Simulation summary

Calculations on tetragonal CaKAs in P4/nmm with r²SCAN yield a unit cell volume (Z = 2) of 200.5 Å³ and a volume per atom of 33.42 Å³.
With GGA-PBE, we obtain for trigonal Mg$_4$GeSiO$_8$ in P3m1 a unit cell volume of 157.5 Å³ and a number of formula units Z of 1.
With MACE-MPA-0+D3(BJ) (machine-learned potential), we obtain for tetragonal ordered Hf$_{0.5}$Ti$_{0.5}$O$_2$ in I4$_1$/amd a unit cell volume (24 atoms) of 292.9 Å³.
With GFN1-xTB (tight binding), we obtain for monoclinic In$_3$AlGa$_4$P$_8$ in Pm a unit cell volume of 375.1 Å³, a number of formula units Z of 1 and a volume per atom of 23.44 Å³.